First-principles data

Formula  Symmetry  Theory  Result
sodium trioxovanadate(V)  R3c  LDA  unit-cell volume (hexagonal axes, Z = 6) 304.2 Å³; volume per atom 10.14 Å³
Y2AgZn4Ga3  P-4m2  HSE06  unit-cell volume (Z = 1) 186.9 Å³
Hf5Re4Cu  P4/nmm  r2SCAN  conventional cell volume (20 atoms) 345.8 Å³
Zr4CoNi  Cmme  PBEsol  unit cell volume (Z = 4) 423.1 Å³
PbAl2TiO6  Imm2  PBE  unit-cell volume 212.5 Å³; number of atoms in the cell 20
InGeTe  R-3m  r2SCAN+rVV10  unit cell volume (hexagonal axes, Z = 6) 559.8 Å³
Mo6GaSb  Pm-3  LAK  volume of the unit cell (8 atoms) 131.5 Å³; volume per atom 16.44 Å³
SrFeSi2O6  I4/m  r2SCAN+U  volume of the unit cell (Z = 4) 522.8 Å³; volume per atom 13.07 Å³
Ta3Os  P4/mmm  r2SCAN  unit-cell volume 67.78 Å³; number of atoms in the cell 4; volume per atom 16.95 Å³
Ru2FeSi  Fm-3m  r2SCAN  cell volume V 202.4 Å³; number of atoms in the cell 16; volume per atom 12.65 Å³
L10 iron platinum  P4/mmm  SevenNet-0 (machine-learned potential)  conventional cell volume 28.10 Å³; number of formula units Z 1
InBNSb  P3m1  rev-vdW-DF2  unit cell volume (Z = 1) 71.77 Å³
CaRu2SnO6  R32  MACE-MPA-0 (machine-learned potential)  unit cell volume (hexagonal axes) 357.3 Å³; number of atoms in the cell 30; volume per atom 11.91 Å³
LaIn3  Pm-3m  r2SCAN+D4  cell volume 107.0 Å³; number of atoms in the cell 4
LiAgScAlSe4  I-4  r2SCANh  cell volume (16 atoms) 404.7 Å³
ZrNi2Cu3  P6/mmm  r2SCAN  conventional cell volume 78.65 Å³; number of atoms in the cell 6
LaPtBi2  P4/nmm  SevenNet-l3i5 (machine-learned potential)  unit cell volume 220.4 Å³; number of formula units Z 2; volume per atom 27.55 Å³
CoPt4Al3  I4/mmm  r2SCAN  conventional cell volume (16 atoms) 224.6 Å³
tetragonal spinel lithium zinc niobate  -  PBE0  conventional cell volume 309.4 Å³; number of atoms in the cell 28; volume per atom 11.05 Å³
Na2LiTaNb2O6  P-6m2  r2SCAN  unit cell volume 126.1 Å³; number of formula units Z 1; volume per atom 10.51 Å³
Cs2KLuI6  Fm-3m  r2SCAN+rVV10  unit-cell volume 1911 Å³; number of atoms in the cell 40; volume per atom 47.78 Å³
LiMgRhH6  P-43m  r2SCAN  unit cell volume 289.1 Å³; number of formula units Z 4
In2Al4P3As3  P3m1  PBEsol  unit cell volume (Z = 1) 278.9 Å³; volume per atom 23.24 Å³
LaPdAl11  C2/m  r2SCAN  cell volume V 452.7 Å³; number of formula units Z 2; volume per atom 17.41 Å³
KRbNaHoF6  F-43m  SevenNet-l3i5 (machine-learned potential)  volume of the unit cell (40 atoms) 710.7 Å³
Ta2WRu  Fm-3m  LDA  conventional cell volume 248.9 Å³; number of atoms in the cell 16
P2TaNbO8  Immm  r2SCAN  cell volume V (24 atoms) 227.5 Å³; volume per atom 9.478 Å³
Hf3Br2Cl4  P3m1  SevenNet-0+D3(BJ) (machine-learned potential)  unit cell volume (Z = 1) 200.4 Å³; volume per atom 22.27 Å³
Sr2MgCu  Cmmm  MS-PBEl  cell volume (8 atoms) 258.4 Å³
Nb4WC2N3  P-6m2  MACE-MPA-0 (machine-learned potential)  conventional cell volume 109.4 Å³; number of atoms in the cell 10; volume per atom 10.94 Å³
CdScNpO6  P-31c  r2SCAN  unit-cell volume 243.0 Å³; number of atoms in the cell 18
MnFe4PdCo2  Pmmm  MACE-MPA-0 (machine-learned potential)  unit cell volume (8 atoms) 98.88 Å³